RPBE predicts that CsCl-type CaPd in Pm3̄m, cubic has a unit-cell volume (Z = 1) of 46.31 Å³.